Simulation summary

compound  space group  case  functional  remark  result
Yb5O4(SeO3)2Cl3  C2/m  -  r²SCAN  -  density-of-states mass of conduction electrons 23 m_0; N_c at 300 K 2.7e+21 cm⁻³; energy offset of the next same-spin conduction band 0.00 eV; hole mass 3.9 m_0; valence-band density-of-states effective mass 6.5 m_0; hole effective density of states (Nv) at 300 K 4.2e+20 cm⁻³
orthorhombic FGeO4P  Pnma, #62  -  r²SCAN  -  occupation n_4s per Ge atom 0.5; normalized first moment of the occupied Ge 4s projected density of states about the VBM -9.74 eV; occupation n_4p per Ge atom 0.9; normalized first moment of the occupied Ge 4p projected density of states about the VBM -6.53 eV; occupation n_3p per P atom 1.1; normalized first moment of the occupied P 3p projected density of states about the VBM -5.44 eV
CuAl2/Cd2SeTe(110) Schottky junction  -  -  r²SCAN with HSE06 band edges  this method failed its lab check  Schottky barrier Φ_n -0.09 eV; Schottky barrier Φ_p 1.18 eV
orthorhombic Y2InCl7 (yttrium indium chloride)  Pnma, #62  -  r²SCAN+rVV10  -  average net Bader charge per Y atom 2.18 e; average net Bader charge per In atom 0.86 e; average net Bader charge per Cl atom -0.75 e
hexagonal Rh6ZnP4 (rhodium zinc phosphide)  P-6m2, #187  -  r²SCAN  -  occupation n_4d per Rh atom 8.2; occupied Rh 4d band centre relative to E_F -3.25 eV; occupation n_3d per Zn atom 10; occupied Zn 3d band centre relative to E_F -7.62 eV; occupation n_3p per P atom 3.4; occupied P 3p band centre relative to E_F -5.51 eV
rhombohedral CaSeTeY  R3m, #160  -  TPSS  -  near-Fermi-level density of states (DOS, window half-width ≈ 0.2 eV) 0.403 states/eV per atom; mean carrier speed at the Fermi energy 5.651 10⁵ m/s
monoclinic AsLaP4  P21/m, #11  at 600 K  r²SCAN  -  median velocity of phonons carrying heat along the worst-conducting direction 1.5 km/s; median lifetime of the phonons responsible for heat conduction along the hardest heat-flow direction 8.7 ps
tetragonal Ru3GaGe2 (ruthenium gallium germanide)  P4/mmm, #123  -  r²SCAN  -  modulus of rigidity (G) 79.8 GPa; Young's modulus of elasticity 215 GPa; Poisson ratio (ν) 0.35; density ρ 10.6 g/cm3; incompressibility K 231 GPa; elastic anisotropy index Aᵁ 1.2
amorphous Ta71Hf17Zr12 oxide  -  -  r²SCAN with HSE06's shift  a learned potential made the glass  theoretical Tauc bandgap E_g 4.765 eV; index of refraction at 633 nm 2.116
monoclinic Pd-Bi compound Pd7Bi3  C2/m, #12  -  r²SCAN  -  unscreened free-carrier plasma energy ħω_p 3.62 eV; minimum unscreened plasma energy over polarizations 3.55 eV; lowest plasmon excitation energy 12.83 eV; plasmonic FOM (−Re ε/Im ε) at 633 nm 0.27; solar absorptance of an opaque sample 36 %; light transmittance τ_v of a 10 nm layer 20 %
cubic La6O12Sb4Te3  Fd-3m, #227  -  r²SCAN  -  magnitude of the Sb quadrupole coupling constant 425 MHz; Sb NQR frequency ν_NQR (highest line) 127 MHz; V_zz at the O nucleus 6.30 ×10²¹ V/m²; asymmetry parameter of the electric field gradient at O 0.19; magnitude of the O quadrupole coupling constant 3.90 MHz; O NQR frequency ν_NQR (highest line) 1.16 MHz
P-6m2 WC(10-10) on Pbam PbZrO3(001)  -  -  r²SCAN+rVV10 with HSE06 band edges  this method failed a lab check: a barrier's change between two metals on one substrate  Schottky barrier Φ_n 1.51 eV; Schottky barrier Φ_p 2.03 eV
rhombohedral KLi6ZrO6 (potassium lithium zirconium oxide)  R-3m, #166  -  r²SCAN  -  volume magnetization μ_0M 0.080 T; spin polarization of the density of states at the Fermi level -99 %
tetragonal FeCo2SnN (iron cobalt tin nitride)  P4/mmm, #123  -  r²SCAN  -  absorptive part of the interband relative permittivity at 0.5 eV 15; absorptive part of the interband relative permittivity at 0.75 eV 29; absorptive part of the interband relative permittivity at 1 eV 26; absorptive part of the interband relative permittivity at 1.25 eV 20; absorptive part of the interband relative permittivity at 1.5 eV 19; absorptive part of the interband relative permittivity at 2 eV 24
trigonal ordered Mg0.25Cd0.75S0.75Se0.25 (11-20)  P3m1, #156  8.3 Å film  r²SCAN  -  γ_surf 0.43 J/m²
monoclinic K2ThAu2Te4 (potassium thorium gold telluride)  C2/m, #12  (100) face, 8.1 Å film  HSE  -  mean nearest-neighbour (NN) spacing 2.926 Å; geometric slab thickness excluding atomic radii 6.260 Å; min. internuclear distance 2.676 Å